DFT results

* Sr₂CaAg₆ [No. 191], (101̄0) facet, 21.2 Å film: r2SCAN surface energy γ 0.77 J m⁻²
* Nb₅Ni [No. 65], (100) facet, 9.1 Å film: PBEsol surface energy γ 2.35 J m⁻²